DFT results

Task: estimate the r2SCAN+rVV10 result for PdInTe4 (C2/m).
Answer: elastic stiffness constant C46 -2.2 GPa

Q: What does MS0 give for Ta2Ru (P4/mmm)?
A: The ΔH_f is -0.30 eV atom⁻¹.

Task: estimate the DFT-r2SCAN result for Ti15NbN8 (Imm2).
Answer: calculated density 5.17 g/cc, formation energy with respect to competing phases 13 meV atom⁻¹, crystal binding energy relative to isolated atoms 6.22 eV atom⁻¹ and D(E_F) 0.44 per eV per atom

Q: What does DFT-r2SCAN give for K8Ba7Nb8TeS32 (P1)?
A: The volume per atom is 29.6 Å^3/atom.

Task: estimate the r2SCAN+U and HSE06 result for Ca4Al3CrSiBO14 (P1).
Answer: high-frequency dielectric constant ε_∞ 2.96, ε_0 − ε_∞ 7.09, refractive index n 1.72, refractive index anisotropy (Δn) 0.016, R (below E_g) 0.070 and α_e 27.4 Å³ per formula unit

Task: estimate the HSE06 + spin-orbit coupling result for electrons in CaMgGe (Pnma).
Answer: Seebeck coefficient α for a doping density of 1e+18/cm³ at 900 K -39 μV/K, Seebeck coefficient α for a doping density of 1e+19/cm³ at 900 K -124 μV/K, Seebeck coefficient α for a doping density of 1e+20/cm³ at 900 K -269 μV/K and Seebeck coefficient α for a doping density of 1e+21/cm³ at 900 K -127 μV/K

Q: What does r2SCAN+rVV10 give for RbSrTaS4 (P21/m)?
A: The calculated electronic band gap is 2.83 eV.

Q: What does PET-MAD-S 1.6 (machine-learned potential) give for Cs2RbK3At6 (Cm)?
A: The shear modulus (VRH average) is 2.78 GPa, the Hill Young's modulus E_H is 7.50 GPa, the maximum phonon frequency at Γ (simulation cell) is 109.6 cm⁻¹, the mixing enthalpy with respect to P-3m1 CsK2At3 and P-3m1 CsRb2At3 is 1.063 meV atom⁻¹, the polycrystalline Poisson's ratio ν (Hill average) is 0.347 and the polycrystalline longitudinal sound velocity is 1.661 km s⁻¹.